First-principles data

Crystal; Symmetry; Theory; Result
C5H12F5N2P; Cc, #9; r2SCAN+rVV10; "occupation n_2p per N atom 3.1; occupied N 2p band center relative to the valence band maximum -4.76 eV; occupation n_2p per F atom 5.6; occupied F 2p band center relative to the valence band maximum -4.96 eV"
Sr5Fe3W2O15; I4/m, #87; r2SCAN+U; "occupation n_3d per Fe atom 5.8; DOS-weighted average of E − E_F over occupied Fe 3d states -6.35 eV; occupation n_5d per W atom 3.0; DOS-weighted average of E − E_F over occupied W 5d states -6.65 eV; occupation n_2p per O atom 5.1; DOS-weighted average of E − E_F over occupied O 2p states -4.50 eV"
Hf2MoGa; P4/mmm; DFT (r2SCAN); "occupation n_5d per Hf atom 3.0; DOS-weighted average of E − E_F over occupied Hf 5d states -1.90 eV; occupation n_4d per Mo atom 5.4; DOS-weighted average of E − E_F over occupied Mo 4d states -1.50 eV; occupation n_4s per Ga atom 1.0; DOS-weighted average of E − E_F over occupied Ga 4s states -6.97 eV"
MgP6N12H4; Cmce, #64; DFT (r2SCAN); "occupation n_3p per P atom 1.5; occupied P 3p band center relative to the valence band maximum -6.78 eV; occupation n_2p per N atom 4.4; occupied N 2p band center relative to the valence band maximum -3.71 eV; occupation n_1s per H atom 0.4; occupied H 1s band center relative to the valence band maximum -7.36 eV"
Ba2Bi2O5; P4/mmm; DFT (r2SCAN); "occupation n_5p per Ba atom 5.9; DOS-weighted average of E − E_F over occupied Ba 5p states -13.62 eV; occupation n_6s per Bi atom 1.6; DOS-weighted average of E − E_F over occupied Bi 6s states -9.76 eV; occupation n_6p per Bi atom 1.5; DOS-weighted average of E − E_F over occupied Bi 6p states -5.23 eV"
Co3Ir; Cmmm; DFT (r2SCAN); "occupation n_3d per Co atom 7.7; DOS-weighted average of E − E_F over occupied Co 3d states -2.97 eV; occupation n_5d per Ir atom 8.1; DOS-weighted average of E − E_F over occupied Ir 5d states -3.74 eV"
Y2UPuO8; Pmmm, #47; r2SCAN+U; "occupation n_4d per Y atom 1.1; occupied Y 4d band center relative to the valence band maximum -3.33 eV; occupation n_6d per U atom 1.6; occupied U 6d band center relative to the valence band maximum -4.39 eV; occupation n_5f per U atom 2.4; occupied U 5f band center relative to the valence band maximum -2.55 eV"
Pd6In5Sn; Cmmm, #65; DFT (r2SCAN); "occupation n_4d per Pd atom 9.4; DOS-weighted average of E − E_F over occupied Pd 4d states -3.35 eV; occupation n_5s per In atom 1.0; DOS-weighted average of E − E_F over occupied In 5s states -6.64 eV; occupation n_5p per In atom 2.1; DOS-weighted average of E − E_F over occupied In 5p states -3.95 eV"
Rb3Li2F6; Fmmm; DFT (r2SCAN); "occupation n_4p per Rb atom 6.0; DOS-weighted average of E − E_F over occupied Rb 4p states -6.93 eV; occupation n_2p per F atom 5.7; DOS-weighted average of E − E_F over occupied F 2p states -1.01 eV"
PuWB3; P2_1/m, #11; DFT (r2SCAN); "occupation n_6d per Pu atom 2.4; DOS-weighted average of E − E_F over occupied Pu 6d states -3.78 eV; occupation n_5f per Pu atom 5.3; DOS-weighted average of E − E_F over occupied Pu 5f states -1.15 eV; occupation n_5d per W atom 4.7; DOS-weighted average of E − E_F over occupied W 5d states -3.61 eV"
Ta4Ga2C; Pbam, #55; DFT (r2SCAN); "occupation n_5d per Ta atom 3.9; DOS-weighted average of E − E_F over occupied Ta 5d states -2.43 eV; occupation n_4s per Ga atom 1.1; DOS-weighted average of E − E_F over occupied Ga 4s states -6.75 eV; occupation n_4p per Ga atom 2.3; DOS-weighted average of E − E_F over occupied Ga 4p states -2.95 eV"
ordered Y3SiTe0.5Se1.5; C2/m, #12; r2SCAN+rVV10; "occupation n_4d per Y atom 2.1; DOS-weighted average of E − E_F over occupied Y 4d states -3.19 eV; occupation n_3p per Si atom 3.3; DOS-weighted average of E − E_F over occupied Si 3p states -1.86 eV; occupation n_5s per Te atom 1.6; DOS-weighted average of E − E_F over occupied Te 5s states -12.68 eV"
Y3RhGa5; P-62m, #189; DFT (r2SCAN); "occupation n_4p per Ga atom 2.2; DOS-weighted average of E − E_F over occupied Ga 4p states -2.61 eV"
LaLuNi2Al4; Amm2; DFT (r2SCAN); "occupation n_5d per La atom 2.4; DOS-weighted average of E − E_F over occupied La 5d states -2.23 eV; occupation n_4f per La atom 0.2; DOS-weighted average of E − E_F over occupied La 4f states -1.66 eV; occupation n_5d per Lu atom 2.1; DOS-weighted average of E − E_F over occupied Lu 5d states -2.31 eV"
NbCoRu2; Amm2, #38; DFT (r2SCAN); "occupation n_4d per Nb atom 4.2; DOS-weighted average of E − E_F over occupied Nb 4d states -2.70 eV; occupation n_3d per Co atom 7.7; DOS-weighted average of E − E_F over occupied Co 3d states -2.28 eV; occupation n_4d per Ru atom 7.3; DOS-weighted average of E − E_F over occupied Ru 4d states -2.68 eV"
NaNi2CoO6; C2/m; r2SCAN+U; "occupation n_3d per Ni atom 8.0; occupied Ni 3d band center relative to the valence band maximum -3.60 eV; occupation n_3d per Co atom 7.1; occupied Co 3d band center relative to the valence band maximum -1.65 eV; occupation n_2p per O atom 4.9; occupied O 2p band center relative to the valence band maximum -2.98 eV"
ordered Hf0.2Ti0.8Mn; P4/mmm, #123; DFT (r2SCAN); "occupation n_5d per Hf atom 3.3; DOS-weighted average of E − E_F over occupied Hf 5d states -2.04 eV; occupation n_3d per Ti atom 3.0; DOS-weighted average of E − E_F over occupied Ti 3d states -1.70 eV; occupation n_3d per Mn atom 5.8; DOS-weighted average of E − E_F over occupied Mn 3d states -2.15 eV"
PuH2Br6; C2/c, #15; r2SCAN+rVV10; "occupation n_6d per Pu atom 2.3; occupation n_5f per Pu atom 4.9; occupied Pu 5f band center relative to the valence band maximum -1.30 eV; occupation n_1s per H atom 0.5; occupied H 1s band center relative to the valence band maximum -4.48 eV; occupation n_4p per Br atom 5.2"
YZrIn6; P4/mmm, #123; DFT (r2SCAN); "occupation n_5p per In atom 2.0; DOS-weighted average of E − E_F over occupied In 5p states -3.54 eV"
Ba2ZnSe2F2; P-4m2; DFT (r2SCAN); "occupation n_5p per Ba atom 6.0; occupied Ba 5p band center relative to the valence band maximum -11.98 eV; occupation n_3d per Zn atom 10; occupied Zn 3d band center relative to the valence band maximum -6.31 eV; occupation n_4p per Se atom 5.3; occupied Se 4p band center relative to the valence band maximum -1.42 eV"
Rb2TlBr5; I4mm, #107; r2SCAN+rVV10; "occupation n_4p per Rb atom 6.0; occupied Rb 4p band center relative to the valence band maximum -9.77 eV; occupation n_6s per Tl atom 1.2; occupied Tl 6s band center relative to the valence band maximum -5.89 eV; occupation n_6p per Tl atom 1.4; occupation n_4p per Br atom 5.5"
Nd3SbO7; Cmcm, #63; DFT (r2SCAN); "occupation n_5d per Nd atom 1.2; occupied Nd 5d band center relative to the valence band maximum -2.25 eV; occupation n_5s per Sb atom 0.7; occupied Sb 5s band center relative to the valence band maximum -7.87 eV; occupation n_5p per Sb atom 1.1; occupied Sb 5p band center relative to the valence band maximum -4.44 eV"
Ag6Zn; R-3m, #166; DFT (r2SCAN); "occupation n_4d per Ag atom 9.9; DOS-weighted average of E − E_F over occupied Ag 4d states -4.87 eV; occupation n_3d per Zn atom 10; DOS-weighted average of E − E_F over occupied Zn 3d states -7.66 eV"
Ba3Eu2MoO9; C2/m, #12; DFT (r2SCAN); "occupation n_4d per Mo atom 3.3; occupied Mo 4d band center relative to the valence band maximum -5.44 eV; occupation n_2p per O atom 4.9; occupied O 2p band center relative to the valence band maximum -2.90 eV"
ZnGe(PO4)2; C2/m; DFT (r2SCAN); "occupation n_3d per Zn atom 9.9; occupied Zn 3d band center relative to the valence band maximum -4.40 eV; occupation n_4s per Ge atom 0.6; occupied Ge 4s band center relative to the valence band maximum -9.96 eV; occupation n_4p per Ge atom 1.0; occupied Ge 4p band center relative to the valence band maximum -6.96 eV"
La2IrSi; Amm2, #38; DFT (r2SCAN); "occupation n_3p per Si atom 2.9; DOS-weighted average of E − E_F over occupied Si 3p states -2.48 eV"